Computed values

| Compound | Symmetry | Theory | Remark | Result |
|---|---|---|---|---|
| Ba6ThO8 | Fm-3m | DFT (r2SCAN) | - | lattice thermal conductivity along the a axis at room temperature from the Boltzmann transport equation with r2SCAN 1.61 W/mK; lattice thermal cond. κ_latt ∥ b (T = 300 K, r2SCAN, Boltzmann eq.) 1.61 W/mK; lattice thermal conductivity κL in the c direction at room temperature from the phonon BTE with the r2SCAN functional 1.61 W/mK; mean free path above which phonons carry half of the heat at room temperature (Boltzmann transport, r²SCAN) 5.9 nm; κL (avg., isotopically pure, 300 K, r2SCAN-BTE) 1.61 W/mK; relative weight of four-phonon processes in the scattering of heat-conducting phonons at room temperature (r2SCAN Boltzmann transport) 16.3 % |
| niobium tetraiodide | Cmc2_1, #36 | r²SCAN+rVV10 | - | lattice thermal conductivity along the a axis at room temperature from the Boltzmann transport equation with r2SCAN 2.83 W/mK; lattice thermal cond. κ_latt ∥ b (T = 300 K, r2SCAN, Boltzmann eq.) 0.60 W/mK; lattice thermal conductivity κL in the c direction at room temperature from the phonon BTE with the r2SCAN functional 0.45 W/mK; mean free path above which phonons carry half of the heat at room temperature (Boltzmann transport, r²SCAN) 17.3 nm; κL (avg., isotopically pure, 300 K, r2SCAN-BTE) 1.29 W/mK; relative weight of four-phonon processes in the scattering of heat-conducting phonons at room temperature (r2SCAN Boltzmann transport) 13.7 % |
| Sr3CaO4 | Imm2 | DFT (r2SCAN) | - | lattice thermal conductivity along the a axis at room temperature from the Boltzmann transport equation with r2SCAN 10.59 W/mK; lattice thermal cond. κ_latt ∥ b (T = 300 K, r2SCAN, Boltzmann eq.) 18.36 W/mK; lattice thermal conductivity κL in the c direction at room temperature from the phonon BTE with the r2SCAN functional 9.95 W/mK; mean free path above which phonons carry half of the heat at room temperature (Boltzmann transport, r²SCAN) 85.0 nm; κL (avg., isotopically pure, 300 K, r2SCAN-BTE) 13.02 W/mK; Γ_4ph/Γ_total of heat-carrying phonons (r2SCAN, 300 K) 6.07 % |
| BaSr3Zn4Sn19 | R3c, #161 | r²SCAN+rVV10 | - | lattice thermal conductivity along the a axis at room temperature from the Boltzmann transport equation with r2SCAN 0.50 W/mK; lattice thermal cond. κ_latt ∥ b (T = 300 K, r2SCAN, Boltzmann eq.) 0.50 W/mK; lattice thermal conductivity κL in the c direction at room temperature from the phonon BTE with the r2SCAN functional 0.62 W/mK; mean free path above which phonons carry half of the heat at room temperature (Boltzmann transport, r²SCAN) 36.1 nm; κL (avg., isotopically pure, 300 K, r2SCAN-BTE) 0.54 W/mK; relative weight of four-phonon processes in the scattering of heat-conducting phonons at room temperature (r2SCAN Boltzmann transport) 8.0 % |
| Cd2Sn2SbP3 | C2, #5 | r²SCAN+rVV10 | - | lattice thermal conductivity along the a axis at room temperature from the Boltzmann transport equation with r2SCAN 8.29 W/mK; lattice thermal cond. κ_latt ∥ b (T = 300 K, r2SCAN, Boltzmann eq.) 7.62 W/mK; lattice thermal conductivity κL in the c direction at room temperature from the phonon BTE with the r2SCAN functional 9.09 W/mK; mean free path above which phonons carry half of the heat at room temperature (Boltzmann transport, r²SCAN) 261.2 nm; κL (avg., isotopically pure, 300 K, r2SCAN-BTE) 8.57 W/mK; relative weight of four-phonon processes in the scattering of heat-conducting phonons at room temperature (r2SCAN Boltzmann transport) 15.5 % |
| Ca2AlPN4 | P2_1/m, #11 | DFT (r2SCAN) | - | lattice thermal conductivity along the a axis at room temperature from the Boltzmann transport equation with r2SCAN 16.69 W/mK; lattice thermal cond. κ_latt ∥ b (T = 300 K, r2SCAN, Boltzmann eq.) 15.48 W/mK; lattice thermal conductivity κL in the c direction at room temperature from the phonon BTE with the r2SCAN functional 10.95 W/mK; mean free path above which phonons carry half of the heat at room temperature (Boltzmann transport, r²SCAN) 39.3 nm; κL (avg., isotopically pure, 300 K, r2SCAN-BTE) 14.41 W/mK; relative weight of four-phonon processes in the scattering of heat-conducting phonons at room temperature (r2SCAN Boltzmann transport) 10.6 % |
| lead(II,IV) oxide | P4_2/mbc, #135 | DFT (r2SCAN) | - | lattice thermal conductivity along the a axis at room temperature from the Boltzmann transport equation with r2SCAN 1.39 W/mK; lattice thermal cond. κ_latt ∥ b (T = 300 K, r2SCAN, Boltzmann eq.) 1.39 W/mK; lattice thermal conductivity κL in the c direction at room temperature from the phonon BTE with the r2SCAN functional 2.18 W/mK; mean free path above which phonons carry half of the heat at room temperature (Boltzmann transport, r²SCAN) 18.9 nm; κL (avg., isotopically pure, 300 K, r2SCAN-BTE) 1.66 W/mK; relative weight of four-phonon processes in the scattering of heat-conducting phonons at room temperature (r2SCAN Boltzmann transport) 22.0 % |
| Ge2SeS | Pmc2_1, #26 | r²SCAN+rVV10 | - | lattice thermal conductivity along the a axis at room temperature from the Boltzmann transport equation with r2SCAN 9.52 W/mK; lattice thermal cond. κ_latt ∥ b (T = 300 K, r2SCAN, Boltzmann eq.) 3.39 W/mK; lattice thermal conductivity κL in the c direction at room temperature from the phonon BTE with the r2SCAN functional 1.59 W/mK; mean free path above which phonons carry half of the heat at room temperature (Boltzmann transport, r²SCAN) 28.0 nm; κL (avg., isotopically pure, 300 K, r2SCAN-BTE) 5.06 W/mK; relative weight of four-phonon processes in the scattering of heat-conducting phonons at room temperature (r2SCAN Boltzmann transport) 10.3 % |
| Y4NiMn3O12 | P-1, #2 | DFT (r2SCAN) | without scattering by electrons or spins | lattice thermal conductivity along the a axis at room temperature from the Boltzmann transport equation with r2SCAN 6.25 W/mK; lattice thermal cond. κ_latt ∥ b (T = 300 K, r2SCAN, Boltzmann eq.) 5.67 W/mK; lattice thermal conductivity κL in the c direction at room temperature from the phonon BTE with the r2SCAN functional 6.05 W/mK; κL (avg., isotopically pure, 300 K, r2SCAN-BTE) 6.00 W/mK; highest principal lattice thermal conductivity (LTC) at room temperature from an r2SCAN phonon BTE calculation 6.28 W/mK |
| MgBeTe2 | I-42d, #122 | r²SCAN+rVV10 | - | lattice thermal conductivity along the a axis at room temperature from the Boltzmann transport equation with r2SCAN 15.97 W/mK; lattice thermal cond. κ_latt ∥ b (T = 300 K, r2SCAN, Boltzmann eq.) 15.97 W/mK; lattice thermal conductivity κL in the c direction at room temperature from the phonon BTE with the r2SCAN functional 14.19 W/mK; mean free path above which phonons carry half of the heat at room temperature (Boltzmann transport, r²SCAN) 91.6 nm; κL (avg., isotopically pure, 300 K, r2SCAN-BTE) 17.45 W/mK; relative weight of four-phonon processes in the scattering of heat-conducting phonons at room temperature (r2SCAN Boltzmann transport) 14.0 % |
| aluminium selenide | Cc, #9 | DFT (r2SCAN) | - | lattice thermal conductivity along the a axis at room temperature from the Boltzmann transport equation with r2SCAN 4.97 W/mK; lattice thermal cond. κ_latt ∥ b (T = 300 K, r2SCAN, Boltzmann eq.) 4.20 W/mK; lattice thermal conductivity κL in the c direction at room temperature from the phonon BTE with the r2SCAN functional 6.93 W/mK; mean free path above which phonons carry half of the heat at room temperature (Boltzmann transport, r²SCAN) 87.1 nm; κL (avg., isotopically pure, 300 K, r2SCAN-BTE) 5.34 W/mK; relative weight of four-phonon processes in the scattering of heat-conducting phonons at room temperature (r2SCAN Boltzmann transport) 12.0 % |
| Hg2SiS4 | I-42m, #121 | DFT (r2SCAN) | - | lattice thermal conductivity along the a axis at room temperature from the Boltzmann transport equation with r2SCAN 0.55 W/mK; lattice thermal cond. κ_latt ∥ b (T = 300 K, r2SCAN, Boltzmann eq.) 0.55 W/mK; lattice thermal conductivity κL in the c direction at room temperature from the phonon BTE with the r2SCAN functional 0.52 W/mK; mean free path above which phonons carry half of the heat at room temperature (Boltzmann transport, r²SCAN) 7.9 nm; κL (avg., isotopically pure, 300 K, r2SCAN-BTE) 0.55 W/mK; relative weight of four-phonon processes in the scattering of heat-conducting phonons at room temperature (r2SCAN Boltzmann transport) 35.9 % |
| M-type lutetium tantalate | - | DFT (r2SCAN) | - | lattice thermal conductivity along the a axis at room temperature from the Boltzmann transport equation with r2SCAN 6.77 W/mK; lattice thermal cond. κ_latt ∥ b (T = 300 K, r2SCAN, Boltzmann eq.) 4.25 W/mK; lattice thermal conductivity κL in the c direction at room temperature from the phonon BTE with the r2SCAN functional 6.56 W/mK; mean free path above which phonons carry half of the heat at room temperature (Boltzmann transport, r²SCAN) 21.8 nm; κL (avg., isotopically pure, 300 K, r2SCAN-BTE) 5.74 W/mK; relative weight of four-phonon processes in the scattering of heat-conducting phonons at room temperature (r2SCAN Boltzmann transport) 5.2 % |
| lithium borocarbide | P6_3/mmc, #194 | r²SCAN+rVV10 | - | lattice thermal conductivity along the a axis at room temperature from the Boltzmann transport equation with r2SCAN 132.71 W/mK; lattice thermal cond. κ_latt ∥ b (T = 300 K, r2SCAN, Boltzmann eq.) 132.71 W/mK; lattice thermal conductivity κL in the c direction at room temperature from the phonon BTE with the r2SCAN functional 27.99 W/mK; mean free path above which phonons carry half of the heat at room temperature (Boltzmann transport, r²SCAN) 43.8 nm; κL (avg., isotopically pure, 300 K, r2SCAN-BTE) 111.34 W/mK; relative weight of four-phonon processes in the scattering of heat-conducting phonons at room temperature (r2SCAN Boltzmann transport) 10.5 % |
| tetraindium tritelluride | Pnnm, #58 | DFT (r2SCAN) | - | lattice thermal conductivity along the a axis at room temperature from the Boltzmann transport equation with r2SCAN 0.56 W/mK; lattice thermal cond. κ_latt ∥ b (T = 300 K, r2SCAN, Boltzmann eq.) 0.37 W/mK; lattice thermal conductivity κL in the c direction at room temperature from the phonon BTE with the r2SCAN functional 0.88 W/mK; mean free path above which phonons carry half of the heat at room temperature (Boltzmann transport, r²SCAN) 24.4 nm; κL (avg., isotopically pure, 300 K, r2SCAN-BTE) 0.61 W/mK; relative weight of four-phonon processes in the scattering of heat-conducting phonons at room temperature (r2SCAN Boltzmann transport) 18.2 % |
| HgIn4P4S | R3m | r²SCAN+rVV10 | - | lattice thermal conductivity along the a axis at room temperature from the Boltzmann transport equation with r2SCAN 6.45 W/mK; lattice thermal cond. κ_latt ∥ b (T = 300 K, r2SCAN, Boltzmann eq.) 6.45 W/mK; lattice thermal conductivity κL in the c direction at room temperature from the phonon BTE with the r2SCAN functional 1.47 W/mK; mean free path above which phonons carry half of the heat at room temperature (Boltzmann transport, r²SCAN) 27.5 nm; κL (avg., isotopically pure, 300 K, r2SCAN-BTE) 4.81 W/mK; relative weight of four-phonon processes in the scattering of heat-conducting phonons at room temperature (r2SCAN Boltzmann transport) 24.5 % |